DFT results

## C₉H₁₄N₂O₇ [P2₁]
r2SCAN results
r2SCAN gap without the coupling: 3.82 eV

## KRuAlH₆ [P312]
MACE-MPA-0 (machine-learned potential) results
bulk modulus: 46 GPa

## Ti4TaC5 [I4/m]
r2SCAN results
elastic constant (C16): 4.9 GPa

## Sr₂Zn₂Sn [C2/m]
r2SCAN results
remark: metallic, and in good metals electrons carry most of the heat
bulk over shear modulus: 1.46
longitudinal sound speed: 3.70 km/s
transverse sound speed: 2.21 km/s
mean sound speed: 2.45 km/s
Debye temperature: 239 K
minimum lattice thermal conductivity: 0.49 W/(m K)

## NbS3 [P21/c]
HSE06 results
computed band gap: 1.10 eV
experiment: NbS3 (type II, P21/m): band gap = 0.38 eV (Peierls (CDW) gap 2Δ, below the Peierls transition, resistivity)

## TiV₃O₉ [C2/c], (110) face, outermost layer O, subsurface V
r2SCAN results
work function: 5.18 eV

## Zr9CoPd8CuPb9 [I-4m2]
r2SCAN results
remark: the magnetic order is undecided
magnetic moment: 0.06 μB/atom

## LiZrNiIn [F4̄3m]
PBEsol+DMFT results
largest lasting moment of a d shell in the paramagnet: 0.037 μB
largest instantaneous moment of a d shell: 1.028 μB

## RbAgHgCl₄ [P2₁/m]
r²SCAN+rVV10 results
field gradient Vzz (Rb): -2.47 ×10²¹ V/m²
field gradient's asymmetry (Rb): 0.55
quadrupole coupling size (Rb): 7.97 MHz
highest NQR line (Rb): 4.18 MHz
field gradient Vzz (Ag): 6.60 ×10²¹ V/m²
field gradient's asymmetry (Ag): 0.23

## chalcopyrite copper indium selenide, temp. 300 K
r2SCAN results
cubic forces at classical thermal displacements percent of harmonic: 23
four phonon percent of heat carrying phonons scattering: 19
tunnelling percent of conductivity: 2

## CaLa₂S₂F₄ [I4/mmm]
r2SCAN results
mean phonon frequency (Ca): 207 cm-1
mean phonon frequency (La): 127 cm-1
mean phonon frequency (S): 231 cm-1
mean phonon frequency (F): 250 cm-1

## CdI2-type manganese diiodide
r²SCAN+U+rVV10 shifted to the HSE06 gap results
onset of direct absorption at 1 per μm: 4.00 eV
computed onset above band gap: 0.74 eV
onset of direct absorption at 10 per μm: 4.30 eV
direct absorption at 589 nm: 0.00 per μm
efficiency of an ideal solar cell 0.5 μm thick by direct absorption: 0.2 %